Computed values

Within MACE-MPA-0 (machine-learned potential), Pt₃Cu₂Ge in Cmmm (lattice fixed to that of Ni₃Cu₂Ge) is found to have a lowest optical phonon at the zone centre (negative if imaginary) of 119.0 cm⁻¹.
Within PBEsol, Mg2Zn2S3Te in Amm2 (-2.4% uniaxial strain along [010]) is found to have a lowest optical phonon at the zone centre (negative if imaginary) of 42.74 cm⁻¹.
Within PBEsol, FrNa₂AsS₄ in I4̄2m ((100) biaxial strain, ε = +1.5%) is found to have a lowest optical phonon at the zone centre (negative if imaginary) of 40.81 cm⁻¹, a mean electronic relative permittivity of 3.933 and a long-wavelength refractive index (mean over directions) of 1.983.
InGaO₃ in Pcca (lattice fixed to that of BiGaO₃) was studied in PBEsol, where its lowest optical phonon at the zone centre (negative if imaginary) equals -88.87 cm⁻¹.
Within r2SCAN, CdZn₄Se₂Te₃ in R3m (+2% uniaxial strain parallel to [11̄00]) is found to have a lowest optical phonon at the zone centre (negative if imaginary) of 25.89 cm⁻¹.
PbCrF₆ in R3̄ (lattice fixed to that of PbMoF₆) was studied in SevenNet-0 (machine-learned potential), where its lowest optical phonon at the zone centre (negative if imaginary) equals 45.08 cm⁻¹.
Co₅B₂ in C2/c was studied in r2SCAN (remark: doubtful: the result may have an error that comes from the set-up or the analysis), where its lowest optical phonon at the zone centre (negative if imaginary) equals -338.1 cm⁻¹.
Within HSE06+D3, CdAt₂ in R3̄m (P = 0.5 GPa) is found to have a lowest optical phonon at the zone centre (negative if imaginary) of 37.72 cm⁻¹.